| Compound | Symmetry | Method | Result |
|---|---|---|---|
| ferroelectric LiNbO3 | R3c, rhombohedral | PW91 | volume of the unit cell (hexagonal axes) 325.8 Å³; number of formula units Z 6 |
| Sr2Ni4Mg3Zn3 | Cmmm, orthorhombic | r2SCAN-L | unit cell volume 436.8 Å³; number of formula units Z 2 |
| CSi2 | Imma, orthorhombic | DFT (PBEsol) | unit cell volume (12 atoms) 167.6 Å³; volume per atom 13.96 Å³ |
| Pb5Cu2Se6 | Cm | HSE06 hybrid DFT | cell volume 714.7 Å³; number of atoms in the cell 26 |
| Mg17HgSi9 | P31m, trigonal | r2SCAN meta-GGA | unit-cell volume 572.7 Å³; number of formula units Z 1 |
| SiGe | R-3m, rhombohedral | rev-vdW-DF2 | unit cell volume (hexagonal axes) 264.3 Å³; number of formula units Z 6 |
| Mg2SiO4 | P63mc, hexagonal | DFT (PBE) | unit cell volume 153.9 Å³; number of formula units Z 2 |
| CaBe2N2 | P-3m1, trigonal | r2SCAN meta-GGA | unit cell volume (Z = 1) 45.55 Å³ |